Calculated properties

When AlSb2 [Cmc2_1, orthorhombic] is calculated with r2SCAN+rVV10, the volume of the conventional unit cell (24 atoms) is 762.0 Å³.
We ran DFT (PBE) on Cu5Ge2 [R-3m] and found that its volume of the conventional unit cell (hexagonal axes, Z = 3) is 295.6 Å³ and its volume per atom is 14.07 Å³.
When ThCoSn [P-62m] is calculated with DFT (r2SCAN), the volume of the conventional unit cell (Z = 3) is 189.0 Å³.
When Al6N5P [Cm, monoclinic] is calculated with DFT (r2SCAN), the volume of the conventional unit cell (Z = 2) is 280.9 Å³.
When Pd6AgBi [P4/mmm, tetragonal] is calculated with hybrid DFT (HSE06), the volume of the conventional unit cell (8 atoms) is 130.5 Å³.
When ZrTi2N3 [Immm] is calculated with DFT (PBE), the volume of the conventional unit cell is 126.3 Å³ and the number of formula units Z is 2.
When Rb2AuBr [R-3m] is calculated with SevenNet-l3i5 (machine-learned potential), the volume of the conventional unit cell (hexagonal axes, 12 atoms) is 534.8 Å³.
We ran hybrid DFT (HSE06) on MoIr2Co [Ama2] and found that its volume of the conventional unit cell is 211.8 Å³ and its number of atoms in the cell is 16.